DFT results

Q: What does r²SCAN give for MgAu6Sn (space group P4/mmm)?
A: The Au 5d PDOS at EF (states/eV/Au atom) is 0.095, the Sn 5s PDOS at EF (states/eV/Sn atom) is 0.11 and the Sn 5p PDOS at EF (states/eV/Sn atom) is 0.63.